KEuPSe4 (space group P21/m); DFT (LDA) (remark: in its own antiferromagnetic order); magnetic moment: 0.00 μB/formula unit
PdCrO$_4$ (space group I4$_1$md, no. 109); DFT-HSE06; magnetic moment per formula unit: 2.00 μB
ReCl$_6$ (space group P$\bar{3}$1m, no. 162); rev-vdW-DF2 (remark: another spin order may be lower); total magnetic moment per formula unit: 0.97 μB
Mg$_2$MnVO$_6$ (space group P1, no. 1); r2SCAN+U; total spin moment per formula unit: 4.0 μB
CoNi$_2$ (space group C2/m, no. 12); DFT-r2SCAN; net magnetic moment: 3.20 μB/formula unit
HgCd$_5$Te$_6$ (space group P31m, no. 157); r2SCAN+rVV10; total spin moment: 0.00 μB per formula unit
rhombohedral CoAlF6 (space group R-3); DFT-PBEsol (remark: another spin order may be lower); total magnetic moment: 4.0 μB/formula unit
Sc2TiIr5B2 (space group P4/mbm); DFT-PBEsol; net magnetic moment: 0.00 μB/formula unit
Fe$_2$SiO$_5$ (space group Cmc2$_1$, no. 36); PBE+U; magnetic moment: 0.00 μB/formula unit
MnNi$_5$ (space group C2/m, no. 12); DFT-PBEsol; net magnetic moment: 5.69 μB per formula unit
Ba$_{24}$AgMo$_7$O$_{48}$ (space group P$\bar{1}$, no. 2); DFT-r2SCAN (remark: the magnetic order is undecided); net magnetic moment: 0.99 μB per formula unit
CrMnGe (space group P6$_3$/mmc, no. 194); PBEsol+SOC (remark: doubtful; another spin order may be lower); magnetic moment per formula unit: 0.63 μB
Mn$_2$Co$_5$SiB$_2$ (space group P4/mbm, no. 127); DFT-r2SCAN; total magnetic moment: 9.66 μB per formula unit
Ba3SrFe2Se9 (space group P3m1); DFT-r2SCAN (remark: not the ground state); total magnetic moment per formula unit: 0.01 μ_B
La$_4$Eu$_3$Rh$_4$Te$_5$ (space group R$\bar{3}$m, no. 166); DFT-PBE; net moment: 6.94 μB/formula unit
Li$_3$Cd$_{28}$VSe$_{32}$ (space group R3, no. 146); r2SCAN+rVV10; magnetic moment: 0.00 μB per formula unit
CaMgBiAs (space group I4/mmm, no. 139); r2SCAN+rVV10; total magnetic moment: 0.00 μB/formula unit
LiSc$_3$S$_4$ (space group R$\bar{3}$m, no. 166); r2SCAN+rVV10; total spin moment: 0.00 μB per formula unit
AsF (space group P$\bar{1}$, no. 2); r2SCAN+rVV10; magnetic moment: 0.00 μB per formula unit
CoAgCu$_2$ (space group Cmmm, no. 65); DFT (LDA) (remark: another spin order may be lower); total spin moment: 1.49 μB/formula unit
HoTm$_6$S$_8$ (space group Fm$\bar{3}$m, no. 225); DFT-r2SCAN (remark: 4f moments left out); total magnetic moment: 0.00 μB/formula unit
ramsdellite MnO2 (space group Pnma); r2SCAN+U; magnetic moment: 0.00 μB per formula unit
CeZr$_2$CN$_2$ (space group C2/m, no. 12); DFT-r2SCAN; net magnetic moment: 0.00 μB/formula unit
Y$_5$In$_2$As (space group Cmcm, no. 63); DFT-r2SCAN; net moment per formula unit: 0.00 μB